{"compound": "Cs2Rb3AtO6", "space_group": "C2/m", "method": "DFT-HSE06", "calculated minimum vertical gap between the valence and conduction bands [eV]": 2.61, "calculated band gap with SOC [eV]": 2.65, "calculated minimum vertical band gap in the presence of SOC [eV]": 2.65}
{"compound": "NiCuAl₂", "space_group": "I4̄m2", "method": "rVV10", "heat of formation [eV/atom]": -0.4}